First-principles data

## Na2LiAlH6 [Fm-3m]
DFT (r2SCAN) results
cell volume (Z = 4): 387.2 Å³

## monoclinic diarsenic tritelluride
r2SCAN+rVV10 results
cell volume V: 585.8 Å³
number of atoms in the cell: 20

## hexagonal BaCuAu [P6₃/mmc, no. 194]
DFT (r2SCAN) results
unit cell volume (Z = 2): 158.9 Å³
volume per atom: 26.49 Å³

## FePt3Co12 [P4/mmm]
EAM (force field) results
unit cell volume: 186.9 Å³
number of atoms in the cell: 16

## orthorhombic BeHg₃Te₂S₂ [Amm2, no. 38]
mBEEF results
unit-cell volume: 432.5 Å³
number of atoms in the cell: 16

## hexagonal thallium(I) orthoborate [P6₃/m, no. 176]
r2SCAN+rVV10 results
cell volume (Z = 2): 270.2 Å³

## wurtzite ZnTe [P63mc]
PET-OMat-S (machine-learned potential) results
volume of the conventional unit cell: 118.3 Å³
number of formula units Z: 2
volume per atom: 29.57 Å³

## monoclinic SnGeP₄Te₈ [C2/m, no. 12]
rev-vdW-DF2 results
cell volume: 748.6 Å³
number of atoms in the cell: 28